Calculated properties

Crystal  Symmetry  System  Functional  Remark  Result  expt.
silver trifluoride  P6_122, no. 178  -  r2SCAN  -  D_calc 4.85 g/cm3; formation energy with respect to competing phases -32 meV/atom; cohesive energy 2.53 eV atom⁻¹  -
TaMoSe4 (tantalum molybdenum selenide)  Pmmn, no. 59  spin polarization neglected  r²SCAN+rVV10  -  D_calc 7.66 g/cm3; cohesive energy 5.02 eV atom⁻¹; total density of states (TDOS) at EF 0.455 per eV per atom  -
In2STe2  R-3m, no. 166  -  r²SCAN+rVV10  -  D_calc 6.024 g/cm3; average nearest-neighbor distance ⟨dNN⟩ 2.853 Å; cell length a 4.101 Å; unit-cell edge length c 29.35 Å; mean In-site bond distance (CN = 6) 2.878 Å  -
Cs6Te (cesium telluride)  Fd-3m, no. 227  -  r2SCAN  -  D_calc 1.64 g/cm3; formation energy with respect to competing phases 202 meV/atom; cohesive energy 1.24 eV atom⁻¹  -
RbLaS2  R-3m  -  r²SCAN+rVV10  -  D_calc 3.95 g/cm3; formation energy with respect to competing phases -144 meV/atom; cohesive energy 4.99 eV atom⁻¹  -
chalcopyrite CuInS2  I-42d  -  r2SCAN  -  D_calc 4.75 g/cm3; formation energy with respect to competing phases -42 meV/atom; cohesive energy 3.69 eV atom⁻¹  density 4.73 g/cm³ (tetragonal)
Ti5Cr4GeO18  P1, no. 1  -  r²SCAN+U  -  D_calc 4.70 g/cm3; formation energy with respect to competing phases 28 meV/atom  -
SrTi2O5 (strontium titanium oxide)  C2, no. 5  -  r2SCAN  -  D_calc 4.67 g/cm3; formation energy with respect to competing phases 34 meV/atom; cohesive energy 6.54 eV atom⁻¹  -
GeSe  Cmcm  -  r²SCAN+rVV10  -  D_calc 4.79 g/cm3; formation energy with respect to competing phases 30 meV/atom; cohesive energy 3.59 eV atom⁻¹; total density of states (TDOS) at EF 0.07 per eV per atom  GeSe (Pnma): cohesive energy 642 kJ/mol (heats of formation); GeSe (orthorhombic, Pnma): density 5.52 g/cm³
HgAg4Ge2S7  Cc, no. 9  -  r²SCAN+rVV10  -  D_calc 5.36 g/cm3; formation energy with respect to competing phases 4 meV/atom; cohesive energy 3.36 eV atom⁻¹  density 5.321 g/cm³ (monoclinic, calculated from X-ray cell)
amorphous Fe46Co30Ta15B9  -  -  r2SCAN  a learned potential made the glass  material density 9.952 g/cm3; average coordination number 12.32; average bond length d_avg 2.575 Å; formation energy per atom 0.046 eV atom⁻¹  -
BaV2O10As2  P2_1/c, no. 14  -  r²SCAN+U  -  D_calc 4.36 g/cm3; formation energy with respect to competing phases 3 meV/atom  -
Ta4AuHgC2 (tantalum gold mercury carbide)  P-6m2, no. 187  -  r2SCAN  -  D_calc 15.73 g/cm3; average nearest-neighbor distance ⟨dNN⟩ 2.367 Å; cell length a 3.151 Å; unit-cell edge length c 14.06 Å; mean Ta-site bond distance (CN = 3) 2.173 Å  -
Sn3Cd4Se2Te5  R3m, no. 160  -  PBEsol  -  D_calc 6.964 g/cm3; average nearest-neighbor distance ⟨dNN⟩ 2.979 Å; cell length a 4.258 Å; unit-cell edge length c 72.99 Å; mean Cd-site bond distance (CN = 6) 2.961 Å  -
TiCo2Zn3 intermetallic  Cmmm, no. 65  -  PBEsol  -  D_calc 8.000 g/cm3; average nearest-neighbor distance ⟨dNN⟩ 2.464 Å; cell length a 3.983 Å; b 9.221 Å; unit-cell edge length c 4.091 Å; mean Ti-site bond distance (CN = 12) 2.654 Å  -
amorphous Fe50Co39B11  -  -  r2SCAN  a learned potential made the glass  material density 7.939 g/cm3; average coordination number 12.61; average bond length d_avg 2.504 Å; formation energy per atom 0.040 eV atom⁻¹  -